DFT results

At the DFT (r2SCAN) level, tetragonal MgNiSi (P4/nmm) shows a bare conduction-electron plasma energy Ep of 6.19 eV, a smallest eigenvalue of the unscreened plasma frequency tensor of 5.65 eV, a lowest plasmon excitation energy of 16.39 eV, a −ε1/ε2 at 633 nm of 0.34, a fraction of incident sunlight absorbed by an opaque specimen of 36 % and a luminous transmittance T_lum for a 10 nm thin film of 46 %.

According to r2SCAN with HSE06 band edges, a Mg self-interstitial (Mg_i) in orthorhombic MgBeO2 (Pna21) (at the allowed chemical potentials that minimize its formation energy) (remark: further charges may be stable) has a formation energy at the VBM for charge state +2 of -4.77 eV.

At the DFT (r2SCAN) level, a (111) slab of tetragonal FeAl3 (iron trialuminide) (P42/mnm) (spin-restricted) (remark: may be polar) shows a specific surface energy of 1.9 J m-2.

According to HSE12s, trigonal MgCd3S2Te2 (P3m1) has an effective mass of electrons of 0.17 mₑ.

At the DFT (r2SCAN) level, rhombohedral La4Zn3Al (R-3m) shows a 5d-projected local density of states at the Fermi level per eV per lanthanum atom of 1.47, a 4f-projected local density of states at the Fermi level per eV per lanthanum atom of 0.15, a 3d-projected local density of states at the Fermi level per eV per zinc atom of 0.019 and a 3p-projected local density of states at the Fermi level per eV per aluminum atom of 0.64.

According to MACE-MPA-0 (machine-learned potential), InGaNAs (Pmm2) (remark: doubtful: it relaxed to a cell whose proportions differ from the given one's by over 8%) has a lowest ω_opt(Γ) (< 0 if imaginary) of 25.84 cm-1.

According to r2SCAN+rVV10 shifted to the HSE06 gap, trigonal Er2GeCl2 (P-3m1) has a n(E ⊥ c) at 589 nm of 2.39 and a RI at 589 nm (along c) of 3.13.

According to DFT-PBEsol, rhombohedral TiPt2Al4 (R-3m) has a bulk elastic modulus of 155 GPa.

At the r2SCAN+rVV10 level, Cmc21 Si2N2O(100) on Pnma TaVO5(100) shows a shortest interatomic distance across the interface of 1.61 Å.

According to r2SCAN with HSE06 band edges, interstitial H in V2Te2O9 (P21/c) has a number of unpaired electrons in the +1 charge state of 0.00 and a number of unpaired electrons in the 0 charge state of 1.

According to DFT (r2SCAN), monoclinic Hf4Cr2In5 (P2/m) has a spontaneous magnetization of 0.25 T and a degree of spin polarisation at the Fermi energy of -8 %.

According to r2SCAN+rVV10, monoclinic Tl2NbBr4Cl2 (C2/m) has an absolute value of the spin moment μS at the Nb site (SOC included) of 0.60 μB.